{"formula": "Rh2BaSiS6", "sg": "P1", "xc": "r²SCAN", "volume [Å³/atom]": 21.6}
{"formula": "Rh7Ni2La3", "sg": "R-3m", "xc": "r²SCAN", "interband ε2 (0.5 eV)": 84, "interband ε2 (0.75 eV)": 67, "interband ε2 (1 eV)": 52, "interband ε2 (1.25 eV)": 50, "interband ε2 (1.5 eV)": 44, "interband ε2 (2 eV)": 25}
{"formula": "Ca2BiMnO6", "sg": "Cmc21", "xc": "r²SCAN+U", "rms displacement along one axis at 298 K (Ca) [Å]": 0.097, "rms displacement along one axis at 298 K (Bi) [Å]": 0.082, "rms displacement along one axis at 298 K (Mn) [Å]": 0.082, "rms displacement along one axis at 298 K (O) [Å]": 0.104}
{"formula": "MoV10", "sg": "C2/m", "xc": "r²SCAN", "magnetic moment [μB/atom]": 0.00}
{"formula": "TiMnRhGe", "sg": "F-43m", "xc": "PET-OMat-S (machine-learned potential)", "volume [Å³/atom]": 13.4}
{"formula": "FeVO4", "sg": "Cc", "experiment": "FeVO4 (P-1): optical gap 2.1 eV, density 3.6 g/cm³", "xc": "r²SCANh", "calculated least direct gap [eV]": 2.66, "density [g/cm³]": 4.57, "energy above competing phases [meV/atom]": 66}
{"formula": "Mg5V3O8", "sg": "Amm2", "xc": "r²SCAN+U", "largest atomic moment [μB]": 2.20, "magnetisation [T]": 0.00, "lead of parallel spins over the best other order [meV per magnetic atom]": -212}
{"formula": "TlWAsO6", "sg": "Ima2", "xc": "r²SCAN shifted to the HSE06 gap", "refractive index at long wavelengths": 2.18, "electronic permittivity": 4.74, "refractive index at 589 nm": 2.26, "birefringence at long wavelengths": 0.031, "birefringence at 589 nm": 0.047, "Abbe number": 21}
{"formula": "SnAl7Ga2Mn8", "sg": "P4/nmm", "xc": "r²SCAN", "mean surface energy of the equilibrium shape [J/m²]": 0.62, "share of the equilibrium shape on its main form of face [%]": 72, "flatness of the equilibrium shape": 5.03, "elongation of the equilibrium shape": 1, "sphericity of the equilibrium shape": 0.62, "formation energy of a 5 nm particle [eV per atom]": -0.142}
{"formula": "Be3Rb4O5", "sg": "C2/c", "xc": "HSE06", "calculated least direct gap [eV]": 4.60, "calculated band gap with spin-orbit coupling [eV]": 4.59}
{"formula": "SnPd5Sc6", "sg": "Cmmm", "xc": "r²SCAN", "colour CIELAB (L*)": 67, "colour CIELAB (a*)": 9, "colour CIELAB (b*)": 13, "colour CIELAB (C*)": 16}
{"formula": "ErNaO2", "sg": "C2/c", "xc": "r²SCAN", "rms displacement at 298 K (Na, a) [Å]": 0.085, "rms displacement at 298 K (Na, b) [Å]": 0.088, "rms displacement at 298 K (Na, c) [Å]": 0.130, "rms displacement at 298 K (Er, a) [Å]": 0.064, "rms displacement at 298 K (Er, b) [Å]": 0.060, "rms displacement at 298 K (Er, c) [Å]": 0.060}
{"formula": "ZnCdMg6O8", "sg": "P4/mmm", "case": "hole carriers", "xc": "HSE06 + SOC", "highest power factor over relaxation time (300 K) [×10¹⁰ W/(m K² s)]": 6.9, "highest power factor over relaxation time (600 K) [×10¹⁰ W/(m K² s)]": 13, "highest power factor over relaxation time (900 K) [×10¹⁰ W/(m K² s)]": 20}
{"formula": "SnPd5Si", "sg": "P4/mmm", "xc": "r²SCAN", "states at the Fermi level [per eV per atom]": 0.15}
{"formula": "film of Au(110) on YScO3(001)", "xc": "r²SCAN+rVV10 with HSE06 band edges", "remark": "this method failed a lab check: a barrier's change between two metals on one substrate", "electron barrier [eV]": 4.25, "hole barrier [eV]": 2.06}
{"formula": "Ag2SrSiSeS3", "sg": "P1", "xc": "r²SCAN", "remark": "signs depend on the cell's orientation", "Pockels coefficient (r22) [pm/V]": 2.23, "Pockels coefficient (r11) [pm/V]": 1.94, "Pockels coefficient (r53) [pm/V]": -1.88, "Pockels coefficient (r32) [pm/V]": -1.82, "Pockels coefficient (r43) [pm/V]": -1.60, "Pockels coefficient (r21) [pm/V]": -1.27}
{"formula": "In2Al2N3Sb", "sg": "Pm", "case": "+3% biaxial strain in the (100) plane", "xc": "r²SCAN", "lowest optical phonon at the zone centre (negative if imaginary) [cm⁻¹]": 60.15}
{"formula": "VMoRu", "sg": "P4/nmm", "xc": "r²SCAN", "nearest neighbours (V–Ru) [Å]": 2.51, "nearest neighbours (Mo–Mo) [Å]": 2.64}
{"formula": "CoBeI4", "sg": "I-4", "xc": "r²SCAN+U+rVV10", "sizes of spin moments (with spin-orbit coupling, Co) [μB]": 2.58}
{"formula": "tetragonal trisodium phosphate", "experiment": "refractive index 1.499 (at 589 nm, middle principal value), refractive index 1.493 (at 589 nm, least principal value)", "xc": "r²SCAN shifted to the HSE06 gap", "refractive index at 589 nm (across c)": 1.52, "refractive index at 589 nm (along c)": 1.53}
{"formula": "In2Ag2TeS3", "sg": "C2", "case": "In(3d5/2) photoemission peak", "xc": "HSE06", "binding energy from the valence band top [eV]": 441.50}
{"formula": "PbTi3O7(001) on CaSc2O4(100)", "xc": "r²SCAN+rVV10", "work of separation [J/m²]": 1.10, "shortest distance across [Å]": 1.86, "interface dipole [eV]": 2.10}
{"formula": "MnBa2TeO6(110)", "sg": "Fm-3m", "case": "top layer 2 O, then Ba2MnTeO2", "xc": "r²SCAN+U", "tensile surface stress averaged over directions [N/m]": 0.7}
{"formula": "DyTb2Cs3S6", "sg": "C2/m", "case": "vanadium substitutional on Dy", "xc": "r²SCAN+rVV10 with HSE06 band edges", "zero phonon line (hole capture at charge -1) [eV]": 1.97, "relaxation energy (hole capture at charge -1) [eV]": 0.50, "mean phonon energy (hole capture at charge -1) [meV]": 29, "lower bound on the Huang Rhys factor (hole capture at charge -1)": 17.2, "classical barrier to nonradiative capture (hole capture at charge -1) [eV]": 1.10, "emission peak if radiative (hole capture at charge -1) [eV]": 1.47}
{"formula": "GaCu2Sr", "sg": "Pmmn", "xc": "r²SCAN", "field gradient Vzz (Sr) [×10²¹ V/m²]": -5.08, "field gradient's asymmetry (Sr)": 0.08, "quadrupole coupling size (Sr) [MHz]": 37.5, "highest NQR line (Sr) [MHz]": 6.24, "field gradient Vzz (Cu) [×10²¹ V/m²]": 5.72, "field gradient's asymmetry (Cu)": 0.27}
{"formula": "Pt2Rh3W3", "sg": "Pmmm", "xc": "r²SCAN", "colour CIELAB (L*)": 85, "colour CIELAB (a*)": 0.00, "colour CIELAB (b*)": 2, "colour CIELAB (C*)": 2}
{"formula": "amorphous Ti54Nb40Hf6 oxide", "xc": "r²SCAN+rVV10", "remark": "a learned potential made the glass; this method failed its lab check; its conductivities tend to be low", "Allen-Feldman thermal conductivity (600 K) [W/(m K)]": 1.17}
{"formula": "Na2AsPS4", "sg": "P1", "case": "+2% uniaxial strain along [001]", "xc": "GGA-PBEsol", "lowest optical phonon at the zone centre (negative if imaginary) [cm⁻¹]": 56.30, "mean electronic relative permittivity": 5.712, "long-wavelength refractive index (mean over directions)": 2.390}
{"formula": "CoV(111)", "sg": "Pm-3m", "xc": "r²SCAN+rVV10", "surface energy [J/m2]": 3.43}
{"formula": "Zn3HgO4", "sg": "Pmn2_1", "case": "Li substitutional on Zn", "xc": "r²SCAN, against HSE06's band edges", "defect's donor level, below the conduction-band bottom [eV]": 0.88, "defect's deepest level, from the nearer band edge [eV]": 0.35, "dopant acceptor level above the valence-band top [eV]": 0.35}
{"formula": "AlMnLa2Si2", "sg": "P-3m1", "xc": "r²SCAN", "density [g/cm³]": 4.94, "energy above competing phases [meV/atom]": 67, "cohesive energy [eV/atom]": 4.62, "states at Fermi level [per eV per atom]": 0.39}
{"formula": "Ti2K6OS6", "sg": "P2_1/c", "xc": "r²SCAN", "r2SCAN gap without the coupling [eV]": 2.84}